Computed values

- AuAlSe₂ [P4₂/m]: r²SCAN (remark: doubtful: two programs disagree under PBEsol) average distance from the Au site to its 2 nearest neighbors 2.435 angstrom